Calculated properties

IrPtAl2 (P-3m1), 3 + 3 superlattice by DFT (LDA) (remark: doubtful: it includes the strain energy of another functional's geometry) => formation energy from the elements -0.95 eV atom⁻¹
orthorhombic CdAgTl$_2$Br$_5$ (Cmc2$_1$, #36) by r2SCAN+rVV10 => centroid of the occupied Cd 4d PDOS (E$_{VBM}$ = 0) -7.99 eV, electron occupation of the 4p subshell per bromine atom 5.5, centroid of the occupied Br 4p PDOS (E$_{VBM}$ = 0) -2.24 eV
monoclinic PaBa$_2$Rb$_3$Te$_6$ (C2/m, #12) by r2SCAN+rVV10 => electron occupation of the 4p subshell per rubidium atom 6.0, centroid of the occupied Rb 4p PDOS (E$_{VBM}$ = 0) -10.71 eV, electron occupation of the 5p subshell per barium atom 6.0, centroid of the occupied Ba 5p PDOS (E$_{VBM}$ = 0) -12.51 eV, electron occupation of the 6d subshell per protactinium atom 2.8, electron occupation of the 5f subshell per protactinium atom 1.7
orthorhombic AuLaSrS$_3$ (Cmcm, #63) by DFT-r2SCAN => average atomic basin volume of strontium from Bader analysis 19.4 Å3, average atomic basin volume of lanthanum from Bader analysis 20.4 Å3, average atomic basin volume of gold from Bader analysis 22.8 Å3, average atomic basin volume of sulfur from Bader analysis 28.6 Å3
amorphous Ge25Ga20As6Se49 by r2SCAN+rVV10 (remark: a learned potential made the glass) => mass density ρ$_m$ 4.79 g/cc
monoclinic WLa$_2$SrO$_7$ (P2$_1$/c, #14), n-type carriers by HSE06 + spin-orbit coupling (remark: The electrons are so heavy that they may hop rather than move in bands, which the calculation assumes) => S at carrier concentration 1e+18 cm⁻³ and T = 600 K -779 uV/K, S at carrier concentration 1e+19 cm⁻³ and T = 600 K -580 uV/K, S at carrier concentration 1e+20 cm⁻³ and T = 600 K -382 uV/K, S at carrier concentration 1e+21 cm⁻³ and T = 600 K -189 uV/K
Ti6Sn2As (P-62m) by DFT-r2SCAN => average DOS within approximately ±0.2 eV of the Fermi level 0.607 states/eV per atom
trigonal FeBiSbO$_6$ (P312, #149) by r2SCAN+U => formation energy from the elements -1.49 eV atom⁻¹
ZnTa2O6 (P321) by DFT-r2SCAN => m* of holes parallel to the (001) plane 2.8 m₀, hole effective mass along [001] 2.3 m₀
Rb3Hg2F9 (P-3m1) by DFT-r2SCAN => in-plane electron effective mass m*$_{ab}$ 1.2 m₀, electron effective mass along c 7.7 m₀
monoclinic ZnMg$_3$O$_4$ (C2/m, #12), -1.5% equibiaxial strain in (100) by DFT-HSE06 => theoretical minimum direct band gap 5.769 eV
orthorhombic GaPdCa (Pbcm, #57) by DFT-r2SCAN => ε$_2$^inter(0.5 eV) 64, ε$_2$^inter(0.75 eV) 50, ε$_2$^inter(1 eV) 37, ε$_2$^inter(1.25 eV) 26, ε$_2$^inter(1.5 eV) 22, ε$_2$^inter(2 eV) 16